Computed values

- Pb5S4I2 [R-3m]: rev-vdW-DF2 unit cell volume (hexagonal axes, Z = 3) 999.9 Å³
- NiAs-type molybdenum mononitride: r2SCAN meta-GGA volume of the unit cell (4 atoms) 40.20 Å³
- marcasite-type ruthenium diantimonide [Pnnm]: r2SCAN meta-GGA cell volume 129.0 Å³, number of atoms in the cell 6
- rhombohedral ordered BaZr0.25Ti0.75O3 [R3m]: r²SCANh volume of the conventional unit cell (hexagonal axes) 804.0 Å³, number of atoms in the cell 60